Calculated properties

compound  space group  system  method  result
CuGaRhO4 (copper gallium rhodium oxide)  P4122  -  r²SCAN  incompressibility 180 GPa
Ga2AlNSb2  I-4m2  -  GGA-PBEsol  calculated density 5.920 g/cm3; mean nearest-neighbour distance 2.340 angstrom; lattice parameter a 5.487 angstrom; unit-cell edge length c 7.900 angstrom; average of the 6 shortest interatomic distances from the N site 2.574 angstrom
RbTiSbO4  P21/m  -  r²SCAN  mean Rb Bader volume 25.8 Å3; mean Ti Bader volume 8.6 Å3; mean Sb Bader volume 24.0 Å3; mean O Bader volume 17.9 Å3
ScGaNb2O8 (scandium gallium niobium oxide)  P2  1/1 superlattice  MACE-MPA-0 (machine-learned potential)  formation enthalpy -2.79 eV per atom